DFT results

Compound, Symmetry, Functional, Remark, Bulk over shear modulus, Longitudinal sound speed [km/s], Transverse sound speed [km/s], Mean sound speed [km/s], Debye temperature [K], Minimum lattice thermal conductivity [W/(m K)]
Ti3Ir3Ge2Si, "P-62m, no. 189", r²SCAN, "metallic, and in good metals electrons carry most of the heat", 2.13, 5.68, 3.05, 3.41, 413, 1.1
Ba2CeCu2Te5, "C2/m, no. 12", r²SCAN+rVV10, "metallic, and in good metals electrons carry most of the heat", 2.03, 3.24, 1.76, 1.97, 186, 0.38
WPdB, Cmcm, r²SCAN, "metallic, and in good metals electrons carry most of the heat", 2.51, 5.45, 2.78, 3.11, 407, 1.2
TaIr2Ge2, "Pnnm, no. 58", r²SCAN, "metallic, and in good metals electrons carry most of the heat", 1.85, 5.07, 2.84, 3.16, 376, 0.95
Sc6IrSb2, "P-62m, no. 189", r²SCAN, "metallic, and in good metals electrons carry most of the heat", 2.21, 4.79, 2.55, 2.85, 300, 0.69
Sc2Rh5P2, P4/mmm, r²SCAN, "metallic, and in good metals electrons carry most of the heat", 2.05, 6.14, 3.34, 3.72, 451, 1.2
IrPt5, "Cmmm, no. 65", r²SCAN, "metallic, and in good metals electrons carry most of the heat", 3.63, 4.28, 1.92, 2.17, 261, 0.74
YGe, "Pnma, no. 62", r²SCAN, "metallic, and in good metals electrons carry most of the heat", 1.38, 5.34, 3.24, 3.58, 377, 0.82
PdPt2B, "Cmcm, no. 63", r²SCAN, "metallic, and in good metals electrons carry most of the heat", 4.51, 4.34, 1.80, 2.03, 255, 0.78
NiRu3As4, Pm, r²SCAN, "metallic, and in good metals electrons carry most of the heat", 2.19, 5.57, 2.97, 3.31, 400, 1.1
Pt7Ga2Sn, "I4/mmm, no. 139", r²SCAN, "metallic, and in good metals electrons carry most of the heat", 3.45, 4.12, 1.88, 2.12, 249, 0.68
C5H4BrClCuN, "P21/c, no. 14", r²SCAN+rVV10, -, 2.80, 2.95, 1.45, 1.63, 207, 0.60